DFT results

Calculations on CGe2Pb2Si3 [C2] with r2SCAN yield a calculated energy gap of 0.00 eV.